Simulation summary

Compound; Space group; Case; Method; Remark; Result
BaCdGe; P63/mmc, No. 194; -; r2SCAN; -; "elastic modulus c11 94.8 GPa; elastic modulus c12 23.7 GPa; elastic modulus c13 22.0 GPa; elastic modulus c33 51.9 GPa; elastic modulus c44 26.8 GPa"
2H-NbSe2; P63/mmc, No. 194; biaxially strained by +1.5% in the (0001) plane; r2SCAN+D3(BJ); without LO-TO splitting; maximum zone-center phonon frequency (no LO-TO splitting) 289 cm⁻¹
Mn2VAl(110) slab; Fm-3m, No. 225; Mn2VAl-terminated, with Mn2VAl beneath; r2SCAN; -; "shift of the outer Mn atoms toward the vacuum, relative to the slab midplane 0.01 Å; shift of the outer V atoms toward the vacuum, relative to the slab midplane -0.06 Å; shift of the outer Al atoms toward the vacuum, relative to the slab midplane -0.03 Å"
CoGaO3; R-3; -; r2SCAN+U; -; theoretical VBM–CBM gap 2.82 eV